At the r2SCAN+rVV10 level, monoclinic ferroelectric tin thiohypodiphosphate shows a cell volume of 467.0 Å³, a number of formula units Z of 2 and a volume per atom of 23.35 Å³.
At the r²SCAN level, BaCaZn in P4/nmm shows a cell volume of 217.7 Å³ and a number of formula units Z of 2.
According to r²SCAN, LaScMgGa in F-43m has a cell volume (16 atoms) of 390.1 Å³ and a volume per atom of 24.38 Å³.
According to GFN1-xTB (tight binding), CuCl2 in P21/c (remark: doubtful: it relaxed to a cell whose proportions differ from the given one's by over 8%) has a cell volume (6 atoms) of 117.3 Å³.
At the r2SCAN+D3 level, TaNb2S6 in R-3m shows a cell volume (hexagonal axes, 27 atoms) of 525.1 Å³.
At the GGA-PBEsol level, La2ZnGeC6 in P-6m2 shows a cell volume of 289.6 Å³ and a number of atoms in the cell of 20.
At the MACE-MPA-0 (machine-learned potential) level, GeZr2SiO8 in Cmm2 shows a cell volume of 262.9 Å³, a number of formula units Z of 2 and a volume per atom of 10.96 Å³.
According to GGA-PBEsol, AlCu in P4/nmm has a cell volume (4 atoms) of 53.17 Å³ and a volume per atom of 13.29 Å³.
At the r²SCAN level, YCmH3 in Fd-3m shows a cell volume (80 atoms) of 1163 Å³.
At the optB88-vdW level, AuRhO2 in R-3m shows a cell volume (hexagonal axes, Z = 3) of 157.4 Å³.
According to PET-OMat-S (machine-learned potential), Ti4VIr3 in I4/mmm has a cell volume (Z = 2) of 238.0 Å³.
At the GGA-PBE level, YGa3N4 in Cmmm shows a cell volume (Z = 2) of 177.8 Å³ and a volume per atom of 11.11 Å³.
According to PET-MAD-S 1.6 (machine-learned potential), Au4CuGa in Cmmm has a cell volume (12 atoms) of 194.6 Å³.
According to PET-OMat-S (machine-learned potential), Li4SSe in R-3m has a cell volume (hexagonal axes) of 300.2 Å³ and a number of formula units Z of 3.
According to r²SCAN, La2IrPd in Amm2 has a cell volume of 196.7 Å³, a number of atoms in the cell of 8 and a volume per atom of 24.59 Å³.
At the PET-OMat-S (machine-learned potential) level, Sc3TiNi2Pd2 in F222 shows a cell volume of 531.1 Å³, a number of atoms in the cell of 32 and a volume per atom of 16.60 Å³.
According to r²SCAN, MnFe2Ni in P-6m2 (remark: doubtful) has a cell volume of 48.96 Å³ and a number of formula units Z of 1.
At the DFT-LDA level, Ti3SnN in Cmcm shows a cell volume (20 atoms) of 284.6 Å³.
At the HSE level, Sn3Pb2Si3 in P3m1 shows a cell volume of 242.1 Å³, a number of formula units Z of 1 and a volume per atom of 30.26 Å³.
According to r2SCAN+D4, Li6BiTe2 in P-3m1 has a cell volume of 208.6 Å³ and a number of formula units Z of 1.
At the HISS level, BaYB2O6 in R-3 shows a cell volume (hexagonal axes) of 427.8 Å³ and a number of formula units Z of 3.
According to MACE-MPA-0 (machine-learned potential), trinickel silicide (Ni3Si) in Pm-3m has a cell volume (Z = 1) of 43.08 Å³.
According to r²SCAN, AuZrN2 in P63/mmc has a cell volume of 118.4 Å³ and a number of atoms in the cell of 8.
According to r²SCAN, In2LuAlSe5S in P1 has a cell volume (10 atoms) of 241.4 Å³.